Simulation summary

Q: What does r2SCAN+rVV10 give for the (101) surface of C10H4O4Pb [P-1] (ending in O over O and C)?
A: The computed band gap at the surface is 3.08 eV.

Task: estimate the r2SCAN+rVV10 result for LaOBr(001) deposited on WSi2(101) (remark: an idealized interface; this method failed its lab check).
Answer: inverse interface capacitance 1/Ci (ions frozen) 6.9 m²/F and added EOT (electronic response only) 2.4 Å